compound  space group  theory  result
SrNi3Sn2  C2/m  r2SCAN  ρλ along the worst axis 37.4 ×10⁻¹⁶ Ω m²
Zn4CuPt3Ba2  #115  r2SCAN  ρλ along the worst axis 33.6 ×10⁻¹⁶ Ω m²
Al4Pt3La2Ge  #115  r2SCAN  ρλ along the worst axis 52.8 ×10⁻¹⁶ Ω m²
In6Ni  #123  r2SCAN  ρλ along the worst axis 10.5 ×10⁻¹⁶ Ω m²
Cu8Cs3Se6  #12  r2SCAN  ρλ along the worst axis 580 ×10⁻¹⁶ Ω m²
PtGe2 (platinum digermanide)  #2  r2SCAN  ρλ along the worst axis 33.8 ×10⁻¹⁶ Ω m²
Zr2Rh5In  Pbam  r2SCAN  ρλ along the worst axis 25.3 ×10⁻¹⁶ Ω m²
In2Pt  #12  r2SCAN  ρλ along the worst axis 20.6 ×10⁻¹⁶ Ω m²
Co7Mo6  #166  r2SCAN  ρλ along the worst axis 19.4 ×10⁻¹⁶ Ω m²; transport spin polarisation 41 %
Ga7AuSr2  #99  r2SCAN  ρλ along the worst axis 32.6 ×10⁻¹⁶ Ω m²
Y3Ni4Ga2  C2/m  r2SCAN  ρλ along the worst axis 28.4 ×10⁻¹⁶ Ω m²
CoHfP  #62  r2SCAN  ρλ along the worst axis 207 ×10⁻¹⁶ Ω m²